Computed values

Compound	Symmetry	Method	Yttrium 4d density of states at the Fermi energy per eV per yttrium atom	Aluminum 3p density of states at the Fermi energy per eV per aluminum atom	tin 5s density of states at the Fermi energy per eV per tin atom	tin 5p density of states at the Fermi energy per eV per tin atom
Y-Al-Sn compound Y<sub>3</sub>Al<sub>2</sub>Sn<sub>2</sub>	Immm, #71	r2SCAN	1.01	0.25	0.009	0.16